* Nb3Rh (space group Fm-3m): TPSS (remark: doubtful: it includes the strain energy of another functional's geometry) energy per atom referenced to the Pm-3n structure 54.44 meV/atom